Calculations on AuC2PZr4 (P-6m2, No. 187) with r²SCAN yield a volume of the unit cell of 131.4 Å³, a number of formula units Z of 1 and a volume per atom of 16.42 Å³.
Calculations on erbium manganese tin germanide (ErMn6Sn4Ge2) (P6/mmm, No. 191) with GGA-PBE yield a unit-cell volume (Z = 1) of 214.6 Å³.
Calculations on Cs2AuBr (P4/mmm) with SevenNet-l3i5 (machine-learned potential) yield a unit cell volume (Z = 1) of 171.4 Å³ and a volume per atom of 42.84 Å³.
Calculations on cesium uranium silver selenide (CsUAgSe3) (Cmcm, No. 63) with GGA-PBEsol yield a unit cell volume of 697.9 Å³ and a number of atoms in the cell of 24.
Calculations on LaPd4Zn (Cmmm) with HSE yield a volume of the unit cell of 218.7 Å³ and a number of formula units Z of 2.
With r²SCAN+D3, we obtain for Cd3H4O5 (P-3m1, No. 164) a conventional cell volume of 125.4 Å³ and a number of formula units Z of 1.
Calculations on Ag2O4SiZn (Pc, No. 7) with r²SCAN yield a cell volume V of 207.7 Å³, a number of formula units Z of 2 and a volume per atom of 12.98 Å³.
With HISS+SOC, we obtain for AuCa2CuSn2Zn4 (Amm2, No. 38) a unit cell volume of 420.5 Å³ and a number of atoms in the cell of 20.
With r²SCAN, we obtain for intermetallic Ni5Cu7 (Cmmm, No. 65) (remark: doubtful) a volume of the conventional unit cell of 263.7 Å³, a number of formula units Z of 2 and a volume per atom of 10.99 Å³.
Calculations on scandium gallium nitride (Sc5GaN6) (P2/m, No. 10) with r²SCAN yield a volume of the conventional unit cell (Z = 1) of 132.9 Å³.
Calculations on WTa2 (P-3m1) with GGA-PBEsol yield a cell volume V of 104.5 Å³, a number of formula units Z of 2 and a volume per atom of 17.42 Å³.
Calculations on Sm2MnRhO6 (P21/c) with r²SCAN yield a conventional cell volume (Z = 2) of 234.0 Å³.
Calculations on FHLu2O2 (R3m, No. 160) with GGA-PBEsol yield a unit cell volume (hexagonal axes) of 215.4 Å³ and a number of atoms in the cell of 18.
Calculations on rutile GeO2 (P42/mnm, No. 136) with DFT-LDA yield a volume of the conventional unit cell of 56.36 Å³ and a number of atoms in the cell of 6.
Calculations on lead titanium bromide (PbTiBr6) (R-3, No. 148) with r²SCAN+rVV10 yield a cell volume (hexagonal axes, Z = 3) of 724.3 Å³.
With PET-OMat-S (machine-learned potential), we obtain for intermetallic RhPtAl2 (P4/mmm, No. 123) a volume of the conventional unit cell (4 atoms) of 56.59 Å³.
Calculations on copper scandium telluride (Cu2ScTe3) (C2/m, No. 12) with r²SCAN+rVV10 yield a unit cell volume (Z = 4) of 590.6 Å³ and a volume per atom of 24.61 Å³.
With SG4, we obtain for magnesium cadmium zinc telluride (MgCdZn2Te4) (Fmm2, No. 42) a volume of the conventional unit cell of 982.4 Å³ and a number of atoms in the cell of 32.
Calculations on magnesium tantalum oxide (Mg5TaO6) (C2/m, No. 12) with GGA-PBEsol (remark: doubtful: a missing or small moment may come from starting with too little spin, or none) yield a unit cell volume of 235.1 Å³, a number of atoms in the cell of 24 and a volume per atom of 9.796 Å³.
Calculations on intermetallic CaZr2Ir2 (Fmmm, No. 69) with GGA-PBEsol yield a cell volume of 438.8 Å³ and a number of atoms in the cell of 20.
With r²SCAN, we obtain for lithium magnesium aluminum fluoride (LiMgAlF6) (R3, No. 146) a cell volume V (hexagonal axes) of 294.0 Å³, a number of atoms in the cell of 27 and a volume per atom of 10.89 Å³.
Calculations on olivine-type LuNaO4Si with r²SCAN yield a unit cell volume of 355.0 Å³, a number of formula units Z of 4 and a volume per atom of 12.68 Å³.
Calculations on intermetallic ScOs2 (P63/mmc, No. 194) with optB88-vdW yield a unit cell volume (12 atoms) of 200.9 Å³.
Calculations on KIrSe2 (P-3m1) with Hartree-Fock+SOC yield a unit cell volume (4 atoms) of 99.54 Å³ and a volume per atom of 24.88 Å³.
With r²SCAN+rVV10, we obtain for rubidium erbium magnesium bromide (RbErMgBr6) (P312, No. 149) a volume of the unit cell (9 atoms) of 337.7 Å³ and a volume per atom of 37.52 Å³.
With r²SCAN+rVV10, we obtain for manganese chromium fluoride (Mn2CrF6) (P-1, No. 2) a volume of the unit cell of 229.5 Å³ and a number of atoms in the cell of 18.
With rev-vdW-DF2, we obtain for Sn6As2PSe6 (C2/m) a unit-cell volume (30 atoms) of 754.6 Å³ and a volume per atom of 25.15 Å³.
With GGA-PBEsol, we obtain for CsCdP (P-6m2) a volume of the unit cell (3 atoms) of 94.65 Å³.
Calculations on Ge2Sc2Te5 (P-3m1, No. 164) with rev-vdW-DF2 yield a unit cell volume (9 atoms) of 256.8 Å³.
With r²SCAN, we obtain for cobalt indium boride (Co21In2B6) (Fm-3m, No. 225) a cell volume of 1170 Å³, a number of formula units Z of 4 and a volume per atom of 10.09 Å³.
With r²SCAN+rVV10, we obtain for cesium palladium thallium telluride (CsPd5TlTe2) (P4/mmm, No. 123) a volume of the conventional unit cell of 207.4 Å³ and a number of atoms in the cell of 9.
Calculations on Ge with GGA-PBE yield a volume of the conventional unit cell of 192.1 Å³ and a number of atoms in the cell of 8.